Simulation summary

Within HSE06+D3, a 2D form of Sb₆SSe₃Te₅ (Cm) (2 layers) is found to have a cleavage energy of 0.24 J/m2.

The point defect As_P[0] in InAl₃P₂As₂ (P-4m2) (32-atom cell, from the pure elements) was studied in r²SCAN+rVV10, where its formation energy equals 0.20 eV.

Within r²SCAN, GaAlO₃ (011) (Pna2₁) (remark: may be polar) is found to have a surface energy of 1.46 J/m2.

The (0001) surface of NbMo2Tc3 (P-3m1) was studied in r²SCAN+rVV10, where its surface energy equals 3.22 J/m2.

Ca₃Ta₂O₈ (Cmce) was studied in r²SCAN, where its highest phonon frequency equals 874 cm-1, its highest longitudinal phonon frequency at gamma equals 871 cm-1, its mean phonon frequency equals 348 cm-1, its Debye temperature of the mean phonon frequency equals 667 K, its widest phonon gap equals 202 cm-1 and its zero point energy equals 64.7 meV/atom.

cubic perovskite CsCaF3 (Pm-3m) was studied in r²SCAN, where its volume equals 18.4 Å³/atom.

Within GGA-PBEsol, Ta₂VNi (P4/mmm) is found to have a volume of 14.6 Å³/atom.

Within r²SCAN, BaPdAuGa2 (P4/nmm) is found to have a states at Fermi level with spin-orbit coupling of 0.57 per eV per atom.

Within r²SCAN, the Mössbauer signal from 99Ru nuclei in La₂RuAu (P4/mmm) is found to have an isomer shift against Ru metal (Ru) of -0.01 mm/s, a quadrupole coupling (Ru) of 0.06 mm/s, a field gradient Vzz (Ru) of 0.72 ×10²¹ V/m² and a field gradient's asymmetry (Ru) of 0.00.

Within r²SCAN+rVV10, Sr₃Ca₃Pb₈S₁₄ (Pm) is found to have a formation energy of -1.44 eV/atom.

Within r²SCAN, Y₆NiS₅ (C2/m) is found to have a mean Bader basin volume (Y) of 15.4 Å³, a mean Bader basin volume (Ni) of 28.9 Å³ and a mean Bader basin volume (S) of 27.3 Å³.

Within HSE, HfNb₂ (Cmmm) is found to have a lowest optical phonon at the zone centre (negative if imaginary) of 70.93 cm⁻¹.

CsNa₄LiBi₂ (P3m1) was studied in revTPSS, where its calculated band gap equals 0.00 eV.

Within r²SCAN, a small electron polaron in octalithium plumbate (R-3) is found to have a trapping energy of 0.67 eV, a level below conduction band of 1.96 eV and a distortion energy of 1.29 eV.

TaNbAsP (Pm) (2 + 2 superlattice) was studied in GGA-PBEsol, where its volume equals 16.3 Å³/atom.

Within r²SCAN, Hf₄C₂O (C2/m) is found to have an elastic constant (C11) of 330 GPa, an elastic constant (C12) of 112 GPa, an elastic constant (C13) of 125 GPa, an elastic constant (C22) of 417 GPa, an elastic constant (C23) of 73.6 GPa and an elastic constant (C33) of 374 GPa.

Within r²SCAN+U, NaCr₃O₈ (112) (C2/m) (terminated by O over O) is found to have an outer atoms move out from slab middle (O) of 0.03 Å.

The Mössbauer signal from 121Sb nuclei in Ba₂NiSb₂ (Ibam) was studied in r²SCAN+rVV10, where its isomer shift against InSb (Sb) equals 1.07 mm/s, its quadrupole coupling (Sb) equals 3.30 mm/s, its field gradient Vzz (Sb) equals -7.53 ×10²¹ V/m² and its field gradient's asymmetry (Sb) equals 0.09.

RbK2AlAs2 (Ibam) was studied in r²SCAN + SOC, where its valence spin splitting equals 0.00 meV, its valence spin splitting coefficient α equals 0.00 eV Å, its conduction spin splitting equals 0.00 meV and its conduction spin splitting coefficient α equals 0.00 eV Å.

C₁₇H₁₀AgF₅N₄O₂ (P-1) was studied in r²SCAN+rVV10, where its energy above hull equals 345 meV/atom, its cohesive energy equals 5.11 eV/atom and its density equals 2.10 g/cm³.

Within r²SCAN, ScMg2Cu (Cmcm) (remark: metallic, and in good metals electrons carry most of the heat) is found to have a bulk over shear modulus of 2.10, a longitudinal sound speed of 5.43 km/s, a transverse sound speed of 2.93 km/s, a mean sound speed of 3.27 km/s, a Debye temperature of 361 K and a minimum lattice thermal conductivity of 0.86 W/(m K).

Within r²SCAN, Mg3Ti2Al18 (Fd-3m) is found to have a highest phonon frequency of 448 cm-1, a mean phonon frequency of 233 cm-1, a Debye temperature of the mean phonon frequency of 447 K, a widest phonon gap of 0 cm-1, a zero point energy of 43.4 meV/atom and an isochoric specific heat at 298 K of 0.782 J/(g K).

Ca4La2Bi3O2 (I4/mmm) was studied in r²SCAN+rVV10, where its states at the Fermi level equals 0.28 per eV per atom.

RbTlCu2F6 (I422) (at 4 GPa) was studied in r²SCAN, where its volume equals 13.1 Å³/atom.